AsBa₆Sb₂Te (P2₁/c) was studied in r²SCAN+rVV10, where its unit cell volume (Z = 2) equals 900.6 Å³. β-caesium tin iodide was studied in PET-MAD-S 1.6 (machine-learned potential), where its unit cell volume equals 474.2 Å³ and its number of formula units Z equals 2.